r2SCAN run on NdCu2Al5 (Immm) finished: volume of the conventional unit cell = 274.4 Å³, number of formula units Z = 2
r2SCAN run on CaCu4Sn2 (I4/mcm) finished: unit cell volume = 498.4 Å³, number of formula units Z = 4
PBE run on In4Al4P4Sb3As (Cm) finished: unit cell volume (32 atoms) = 888.1 Å³
PBE run on NbTiSiGe (Pmmm) finished: unit cell volume = 63.97 Å³, number of formula units Z = 1, volume per atom = 15.99 Å³